DFT results

At the r²SCAN level, BaPbHf₂S₆ (space group Pmn2₁) shows an electronic dielectric constant of 8.80.
According to r²SCAN, Rb2GeF6 (space group P-3m1) has an electronic dielectric constant of 2.07, a min ω_opt(Γ) of 71 cm⁻¹ and a highest phonon frequency at Γ with the non-analytical term correction of 634 cm⁻¹.
According to HSE06+D3, MoO₃ (molybdenum trioxide) (space group P2₁) has an electronic dielectric constant of 4.70, a min ω_opt(Γ) of 134 cm⁻¹, a highest phonon frequency at Γ with the non-analytical term correction of 1064 cm⁻¹, a maximum principal value of the molybdenum Born effective charge tensor of 9.12 e and a highest principal index of refraction of 2.32. Experimentally, MoO3 (Pnma) has an electronic permittivity of 5.7.
At the r²SCAN level, RbB₂F₇ (space group C2) shows an electronic dielectric constant of 1.72.
According to r²SCAN, AgPb₂InS₄ (space group C2/m) has an electronic dielectric constant of 10.68, a min ω_opt(Γ) of 22 cm⁻¹, a highest phonon frequency at Γ with the non-analytical term correction of 271 cm⁻¹, an average Born effective charge of In of 4.30 e and a highest principal index of refraction of 3.34.
According to r²SCAN, RbVB₂O₆ (space group P2₁/c) has an electronic dielectric constant of 2.49, a min ω_opt(Γ) of 10 cm⁻¹ and a highest phonon frequency at Γ with the non-analytical term correction of 1516 cm⁻¹.
At the r²SCAN level, Rb₅Lu₃F₁₄ (space group P4/mnc) shows an electronic dielectric constant of 2.03, a min ω_opt(Γ) of 17 cm⁻¹ and a highest phonon frequency at Γ with the non-analytical term correction of 547 cm⁻¹.
At the r²SCAN level, CaSnTe2 (space group Pm) shows an electronic dielectric constant of 20.50.
According to r²SCAN, LiNbI₂Cl₆ (space group P2/m) has an electronic dielectric constant of 4.01.
According to HSE, RbVMoO₆ (space group P1) has an electronic dielectric constant of 3.89, a min ω_opt(Γ) of 39 cm⁻¹, a highest phonon frequency at Γ with the non-analytical term correction of 1024 cm⁻¹, a maximum principal value of the molybdenum Born effective charge tensor of 9.82 e and a highest principal index of refraction of 2.03.
At the r²SCAN level, CsAlF4 (space group P-62m) shows an electronic dielectric constant of 2.08, a min ω_opt(Γ) of 51 cm⁻¹ and a highest phonon frequency at Γ with the non-analytical term correction of 730 cm⁻¹.
At the r²SCAN level, Bi₂MgTeO₆ (space group R3̄) shows an electronic dielectric constant of 5.72, a min ω_opt(Γ) of -195 cm⁻¹ and a highest phonon frequency at Γ with the non-analytical term correction of 588 cm⁻¹.